First-principles data

| Formula | Space group | System | Theory | Remark | Result |
|---|---|---|---|---|---|
| Ba₂Au₄Zn₃Al | P4̄m2, tetragonal | - | DFT-r2SCAN | - | plasma frequency 3.92 eV; rms Fermi velocity 5.48 ×10⁵ m/s; resistivity times mean free path 18.9 ×10⁻¹⁶ Ω m²; lowest plasma frequency 3.27 eV; highest plasma frequency 4.21 eV; resistivity times mean free path along best axis 16.4 ×10⁻¹⁶ Ω m² |
| Ba₂Eu₃Cu₂Mn₂O₁₂ | I4/mmm, tetragonal | - | r2SCAN+U | - | bulk modulus 137 GPa |
| MgZrAl | P6̄2m, hexagonal | - | DFT-r2SCAN | - | mean interband ε2 from 800 to 2500 nm 36 |
| PdRhF6 | R-3 | - | DFT-r2SCAN | - | volume 12.2 Å³/atom |
| Ta₁₂P₇ | P6̄, hexagonal | - | DFT-r2SCAN | - | volume 15.5 Å³/atom |
| Cs₂SrEuBi₂ | P4̄m2, tetragonal | - | r2SCAN+rVV10 | - | mean electron effective mass 0.25 m_e |
| CuNi4Al5 | P4/mmm | - | DFT-PBEsol | - | density of states within about 0.2 eV of the Fermi level 0.381 states/eV per atom; shear modulus (Hill average) 73.94 GPa; Young's modulus (Hill average) 192.9 GPa; elastic constant C11 203.9 GPa; elastic constant C12 146.7 GPa; elastic constant C13 140.8 GPa |
| LuFe2CrO6 | R3 | - | r2SCAN+U | - | bulk modulus 194 GPa |
| amorphous silicon-antimony-selenium (14 at.% Si, 15 at.% Sb and 71 at.% Se) | - | - | r2SCAN+rVV10 | a learned potential made the glass | density 4.25 g/cm³ |
| BaGeO3 | P212121 | O vacancy, site 4a at 0.24 0.1 0.59 | DFT-HSE06 | further charges may be stable | transition level above valence band (+2/0) 2.49 eV; transition level below conduction band (+2/0) 2.99 eV |
| FeB-type YPt | - | - | r2SCAN+rVV10 | - | shear modulus 37 GPa; Young's modulus 101 GPa |
| WMoIrB₂ | Imm2, orthorhombic | - | r2SCAN+rVV10 | - | net magnetic moment 0.00 μB/atom |
| SrCoAsO6 | P312 | - | r2SCAN+U | - | field gradient Vzz (O) -9.61 ×10²¹ V/m²; field gradient's asymmetry (O) 0.93; quadrupole coupling size (O) 5.95 MHz; highest NQR line (O) 1.59 MHz |
| Mg2Mn4Se4TeS | Cm | - | DFT-r2SCAN | - | net magnetic moment 1.67 μB/atom |
| NiAu₂GaO₄ | P3̄m1, trigonal | - | r2SCAN+U | - | electrons per atom (filled shells, Ga 4p) 0.7; band centre from the Fermi level (filled shells, Ga 4p) -5.90 eV; electrons per atom (filled shells, O 2p) 5.0; band centre from the Fermi level (filled shells, O 2p) -4.60 eV |
| RbTaP₂O₈ | C2/m, monoclinic | - | DFT-HSE06 | - | volume 16.4 Å³/atom |
| C16H14BN6Tl | P21 | - | r2SCAN+rVV10 | - | elastic constant (C46) 1.7 GPa |
| Cs2GdHoSe4 | P-3m1 | - | r2SCAN+rVV10 | - | electron mass (in the ab plane) 0.53 m_e; electron mass (along c) 0.59 m_e |
| Ba₂Ag₄ZnGa₃ | P4̄m2, tetragonal | - | DFT-r2SCAN | - | field gradient Vzz (Ba) 2.45 ×10²¹ V/m²; field gradient's asymmetry (Ba) 0.51; quadrupole coupling size (Ba) 14.0 MHz; highest NQR line (Ba) 7.30 MHz; field gradient Vzz (Zn) 4.70 ×10²¹ V/m²; field gradient's asymmetry (Zn) 0.00 |
| MgRuPtAl | F4̄3m, cubic | - | DFT-r2SCAN | - | interband ε2 (3 eV) 8.4; interband ε2 (5 eV) 6.4 |